Computed values

[r²SCAN] CsLiMg3(BF4)8 (P-3, No. 147): magnetic moment per formula unit = 0.00 μB
[HSE] CaMgZnN2 (P3m1): magnetic moment per formula unit = 0.00 μB
[r²SCAN] BaSiBi (C2/m, No. 12): magnetic moment per formula unit = 0.00 μB
[r²SCAN] SrGd7Sc8HO15 (Cm) (remark: the magnetic order is undecided): magnetic moment per formula unit = 7.00 μB
[r²SCAN] Pd8CuAg5Hg2 (C2/m, No. 12): magnetic moment per formula unit = 0.00 μB
[r²SCAN] La3CuSn2 (Pnma, No. 62): magnetic moment per formula unit = 1.91 μB
[HSE06+D3] AlSe (P6_3/mmc, No. 194): magnetic moment per formula unit = 0.00 μB
[r2SCAN+rVV10] NiTeMoO6 (P2_12_12, No. 18) (remark: not the ground state): magnetic moment per formula unit = 2.00 μB
[r²SCAN] Y2Co3P4 (Cmce, No. 64) (remark: the magnetic order is undecided): magnetic moment per formula unit = 1.39 μB
[r2SCAN+rVV10] GaSe (P-6m2, No. 187): magnetic moment per formula unit = 0.00 μB
[r²SCAN] CaAg4Sb2 (R-3m, No. 166): magnetic moment per formula unit = 0.00 μB
[r²SCAN] Sc2Ti2O7 (Cm, No. 8): magnetic moment per formula unit = 0.00 μB
[GGA-PBE] TiBe (Pm-3m, No. 221): magnetic moment per formula unit = 0.00 μB
[r2SCAN+U+rVV10] RbCuMoCl6 (C2, No. 5): magnetic moment per formula unit = 0.00 μB
[r²SCAN] benitoite-type BaSi4O9: magnetic moment per formula unit = 0.00 μB
[r²SCAN] Hf3Si (Pm-3n, No. 223): magnetic moment per formula unit = 0.00 μB
[r²SCAN] Zr3P (Cmcm, No. 63): magnetic moment per formula unit = 0.00 μB
[r²SCAN] LaPdSb (F-43m): magnetic moment per formula unit = 0.00 μB
[r²SCAN] HgCrIO6 (P312): magnetic moment per formula unit = 0.00 μB
[r²SCAN] HgZn7Se4S4 (P-42m, No. 111): magnetic moment per formula unit = 0.00 μB
[r2SCAN+rVV10] Cu2Sb-type MnZnSb: magnetic moment per formula unit = 3.50 μB
[r²SCAN] Hf2NiSi2 (C2/m, No. 12): magnetic moment per formula unit = 0.00 μB
[r2SCAN+rVV10] PAt3O4 (P2_1/m, No. 11): magnetic moment per formula unit = 0.00 μB
[r²SCAN] MgNi8 (P4/mmm): magnetic moment per formula unit = 5.09 μB